DFT results

r2SCAN predicts that cubic In2OSr6 (Fm-3m) has a net magnetization of 0.15 μ_B/atom.
r²SCAN+rVV10 predicts that rhombohedral Ra2STe (R-3m) has a principal component of the electric field gradient at the radium site of 1.69 ×10²¹ V/m², a radium electric field gradient (EFG) asymmetry parameter of 0.00, a principal component of the electric field gradient at the tellurium site of 3.97 ×10²¹ V/m², a tellurium electric field gradient (EFG) asymmetry parameter of 0.00, a principal component of the electric field gradient at the sulfur site of -0.77 ×10²¹ V/m² and a sulfur electric field gradient (EFG) asymmetry parameter of 0.00.
r2SCAN predicts that PrTaO4 (P21/c) (at 300 K) has a lattice thermal conductivity κ_L of an individual 100 nm crystallite along the a axis of 1.6 W/(m K), a single-grain lattice thermal conductivity κ_l (b axis, 100 nm grain) of 2.3 W/(m K) and a lattice thermal conductivity along the c axis within a single 100 nm grain of 3.4 W/(m K).
HSE06 predicts that monoclinic H8KN4Y (C2/c) has a high-frequency relative permittivity of 2.65, a RI of 1.63, a Δn of 0.053, a below-bandgap Fresnel reflectance of 0.057 and an electronic contribution to the polarizability of 13.0 Å³ per formula unit.
r2SCAN predicts that orthorhombic Al2Pt5Zn (Cmmm) has an Al quadrupolar coupling constant C_Q (absolute value) of 0.903 MHz and a highest ν_NQR(Al) of 0.265 MHz.
r²SCAN+rVV10 gives monoclinic C6H10Cl6O2 (P2_1/c) an E_above_hull of 272 meV atom⁻¹, an atomisation energy per atom of 3.81 eV atom⁻¹ and a density ρ of 1.78 g cm⁻³.
r2SCAN predicts that a Bi atom occupying a S lattice site (Bi_S) (next to 1 Cd and 3 Mg) in triclinic Cd4Mg3S4Se3 (P1) (1 out of 8) has a unit cell dimension a of 4.242 angstrom, a length of lattice vector b of 9.423 angstrom, a cell parameter along the c axis of 10.24 angstrom, a doped-site bond distance d_avg, averaged over the 4 nearest neighbours of 2.822 angstrom and a relative change in volume per atom of 3.384 %.
r²SCAN+D3(BJ) predicts that trigonal NbSSe3Sn (P3m1) has a lowest zone-center optical phonon frequency (negative if imaginary) of 25.71 cm^-1.